DFT results

We ran MACE-MPA-0 (machine-learned potential) on NbO4Ti (Cmmm) and found that its volume of the conventional unit cell (12 atoms) is 138.3 Å³.
When O6OsSr2Zn (P4/mmm) is calculated with DFT (PBE), the volume of the conventional unit cell (10 atoms) is 130.6 Å³.
When YAgTe2 (C2/m) is calculated with PET-OMAD-S (machine-learned potential), the volume of the conventional unit cell is 468.8 Å³, the number of atoms in the cell is 16 and the volume per atom is 29.30 Å³.
We ran revPBE on CGeRe2Y (Cmcm) and found that its volume of the conventional unit cell (20 atoms) is 331.8 Å³ and its volume per atom is 16.59 Å³.
When Pt3Ir2Co (Cmmm) is calculated with r2SCAN meta-GGA, the volume of the conventional unit cell is 344.0 Å³, the number of formula units Z is 4 and the volume per atom is 14.33 Å³.
We ran r2SCAN meta-GGA on OPoSr2 (P4/nmm) and found that its volume of the conventional unit cell is 225.9 Å³ and its number of atoms in the cell is 8.
When Al3Cu (Pm-3m) is calculated with DFT (PBE), the volume of the conventional unit cell (Z = 1) is 60.65 Å³.
We ran r2SCAN meta-GGA on FeMoNi2 (I4/mmm) and found that its volume of the conventional unit cell (Z = 2) is 95.76 Å³.
When LiCaSn (P-6m2) is calculated with r2SCAN meta-GGA, the volume of the conventional unit cell is 225.1 Å³, the number of formula units Z is 3 and the volume per atom is 25.01 Å³.
We ran DFT-LDA on MgZn2Se3 (P3m1) and found that its volume of the conventional unit cell is 275.2 Å³ and its number of formula units Z is 2.
When bismuth indate (BiInO3) (R3c) is calculated with r2SCAN meta-GGA, the volume of the conventional unit cell (hexagonal axes) is 435.0 Å³, the number of atoms in the cell is 30 and the volume per atom is 14.50 Å³.
When CuInTe2 (I-42d) is calculated with r2SCAN meta-GGA, the volume of the conventional unit cell is 484.5 Å³ and the number of atoms in the cell is 16.